Ag2CdZn3Al2S8 in P1 by r2SCAN+SOC (remark: doubtful) → hole effective mass (harmonic mean over directions) 0.803 m₀
C$_{10}$H$_{12}$As$_{2}$O$_{4}$ in No. 2 by rVV10 (remark: doubtful) → hole effective mass (harmonic mean over directions) 3.800 m₀
LaLiNCl in No. 160 by DFT (PBEsol) (remark: doubtful) → hole effective mass (harmonic mean over directions) 1.473 m₀
ScLuO$_{3}$ in No. 160, on the lattice of GaScO3 by DFT (PBEsol) → hole effective mass (harmonic mean over directions) 1.054 m₀
Li$_{4}$RbCsF$_{6}$ in No. 65 by hybrid DFT (HSE06) (remark: doubtful) → hole effective mass (harmonic mean over directions) 1.282 m₀
ordered PbMgSnTe$_{1.5}$Se$_{1.5}$ in No. 7, 2 + 2 superlattice by DFT (PBEsol) (remark: doubtful: the gap is so narrow that the bands may be inverted) → hole effective mass (harmonic mean over directions) 0.210 m₀
ordered ZnS$_{0.25}$Te$_{0.75}$ in No. 121 by HSEsol+SOC → hole effective mass (harmonic mean over directions) 0.241 m₀
C7H11NO5 in P-1, +2% uniaxial strain along [010] by rVV10 (remark: doubtful) → hole effective mass (harmonic mean over directions) 8.206 m₀
ordered Cd$_{0.8}$Zn$_{0.2}$Se$_{0.2}$Te$_{0.8}$ in No. 160 by DFT (r2SCAN) → hole effective mass (harmonic mean over directions) 0.226 m₀
Al$_{5}$InSbAs$_{5}$ in No. 156 by DFT (r2SCAN) → hole effective mass (harmonic mean over directions) 0.282 m₀
TeAsF in No. 156 by r2SCAN+D3(BJ) → hole effective mass (harmonic mean over directions) 0.544 m₀
ordered Ga$_{0.6}$Al$_{0.4}$As$_{0.8}$Sb$_{0.2}$ in No. 44 by DFT (r2SCAN) → hole effective mass (harmonic mean over directions) 0.171 m₀
ordered Al$_{0.5}$Ga$_{0.5}$Te in No. 8, -3% biaxial strain in the (001) plane by TM → hole effective mass (harmonic mean over directions) 0.370 m₀
GaCa$_{2}$BaO$_{4}$F in No. 140, on the lattice of BaSr2GaO4F by DFT (PBEsol) (remark: doubtful) → hole effective mass (harmonic mean over directions) 2.325 m₀
AgBa$_{2}$P in No. 166 by DFT (r2SCAN) → hole effective mass (harmonic mean over directions) 1.105 m₀
Sb4N6S in Pnnm by TASK → hole effective mass (harmonic mean over directions) 2.608 m₀
ZnHg$_{2}$PbS$_{4}$ in No. 121 by optB88-vdW → hole effective mass (harmonic mean over directions) 0.729 m₀
PdLi$_{2}$Br$_{6}$ in No. 162 by TASK → hole effective mass (harmonic mean over directions) 2.223 m₀
ordered Ge$_{0.5}$Si$_{0.5}$S$_{2}$ in No. 82 by mTASK → hole effective mass (harmonic mean over directions) 1.357 m₀
HgCdMgSe$_{3}$ in No. 115 by TASK → hole effective mass (harmonic mean over directions) 0.447 m₀
AuLiRb$_{2}$H$_{6}$ in No. 139, -0.5% uniaxial strain along [100] by PBEsol+D3 (remark: doubtful) → hole effective mass (harmonic mean over directions) 0.823 m₀
NaLi$_{2}$Ba$_{3}$SbBi$_{2}$ in No. 38 by BEEF-vdW → hole effective mass (harmonic mean over directions) 0.203 m₀, mixing energy relative to Na$_{3}$Ba$_{3}$SbBi$_{2}$ and Li$_{3}$Ba$_{3}$SbBi$_{2}$ in the P$\bar{6}$2m structure -0.377 meV atom⁻¹
Be6TeO5 in P31m by DFT (PBEsol) (remark: doubtful) → hole effective mass (harmonic mean over directions) 2.415 m₀
KYSSe in R3m by TPSS → hole effective mass (harmonic mean over directions) 0.533 m₀